Calculated properties

- Y2Si2O7 (P21/m), substitutional Al impurity at the Si site, 2e site (0.15, 0.25, 0.57): r2SCAN with HSE06 band edges (remark: further charges may be stable) 0–0 transition energy for electron capture starting from charge state 0 5.45 eV, Franck–Condon relaxation energy on electron trapping by the 0 charge state 1.42 eV, ⟨ħω⟩ (e⁻ capture, initial q = 0) 55 meV, lower bound on the HR factor for electron capture at charge 0 26.1, classical ΔE_b for nonradiative electron capture at charge 0 2.84 eV, E_em (radiative e⁻ capture, initial charge 0) 4.03 eV
- SrTe3O8 (P42/m), Cl on O's site, site 8k at 0.19 0.59 0.19: r2SCAN with HSE06 band edges zero-phonon energy for hole capture at a centre of charge -1 2.32 eV, Franck–Condon relaxation energy on hole trapping by the -1 charge state 1.06 eV, mean phonon energy E_ph for capture of a hole by the -1 charge state 53 meV, lower bound on the HR factor for hole capture at charge -1 19.9, ΔE_b (classical, nonradiative hole capture, q = -1) 0.37 eV, emission peak energy for radiative hole capture in charge state -1 1.26 eV
- Pb2B2O5 (P1), substitutional C impurity at the O site, Wyck. 1a, frac. coords. 0.9 0.43 0.41: r2SCAN with HSE06 band edges (remark: further charges may be stable) zero-phonon energy for hole capture at a centre of charge +1 2.03 eV, Franck–Condon relaxation energy on hole trapping by the +1 charge state 0.89 eV, mean phonon energy E_ph for capture of a hole by the +1 charge state 68 meV, emission peak energy for radiative hole capture in charge state +1 1.13 eV, free-to-bound emission linewidth at 300 K (hole capture in charge state +1) 0.62 eV
- Mg3ZnSe4 (P-43m), interstitial Se: r2SCAN+rVV10 with HSE06 band edges zero-phonon energy for hole capture at a centre of charge -2 2.22 eV, Franck–Condon relaxation energy on hole trapping by the -2 charge state 0.64 eV, emission peak energy for radiative hole capture in charge state -2 1.57 eV, free-to-bound emission linewidth at 300 K (hole capture in charge state -2) 0.44 eV
- Pd(NO3)2 (P21/c), C on O's site, site 4e at 0.33 0.19 0.96: r2SCAN+rVV10 with HSE06 band edges zero-phonon energy for hole capture at a centre of charge -1 2.14 eV, Franck–Condon relaxation energy on hole trapping by the -1 charge state 0.44 eV, mean phonon energy E_ph for capture of a hole by the -1 charge state 71 meV, lower bound on the HR factor for hole capture at charge -1 6.2, ΔE_b (classical, nonradiative hole capture, q = -1) 1.65 eV, emission peak energy for radiative hole capture in charge state -1 1.70 eV
- Zn2TeS (Cm), interstitial H: r2SCAN with HSE06 band edges zero-phonon energy for hole capture at a centre of charge 0 1.48 eV, Franck–Condon relaxation energy on hole trapping by the 0 charge state 1.65 eV
- CsErZnSe3 (Cmcm), Zn on Er's site: r2SCAN+rVV10 with HSE06 band edges 0–0 transition energy for electron capture starting from charge state 0 2.21 eV, Franck–Condon relaxation energy on electron trapping by the 0 charge state 0.74 eV, ⟨ħω⟩ (e⁻ capture, initial q = 0) 16 meV, lower bound on the HR factor for electron capture at charge 0 45.7, classical ΔE_b for nonradiative electron capture at charge 0 0.73 eV, E_em (radiative e⁻ capture, initial charge 0) 1.47 eV
- Ag2Ga2SeS3 (C2), F on S's site, site 4c at 0.25 0.23 0.29: r2SCAN with HSE06 band edges zero-phonon energy for hole capture at a centre of charge -1 1.24 eV, Franck–Condon relaxation energy on hole trapping by the -1 charge state 0.39 eV, mean phonon energy E_ph for capture of a hole by the -1 charge state 21 meV, lower bound on the HR factor for hole capture at charge -1 18.3, ΔE_b (classical, nonradiative hole capture, q = -1) 0.46 eV, emission peak energy for radiative hole capture in charge state -1 0.85 eV
- triclinic La2W2O9, O-site vacancy, on the 2i (0.18, 0.53, 0.9) site: r2SCAN with HSE06 band edges (remark: further charges may be stable) zero-phonon energy for hole capture at a centre of charge +1 3.46 eV, Franck–Condon relaxation energy on hole trapping by the +1 charge state 1.63 eV, mean phonon energy E_ph for capture of a hole by the +1 charge state 54 meV, ΔE_b (classical, nonradiative hole capture, q = +1) 0.52 eV, emission peak energy for radiative hole capture in charge state +1 1.83 eV, free-to-bound emission linewidth at 300 K (hole capture in charge state +1) 0.79 eV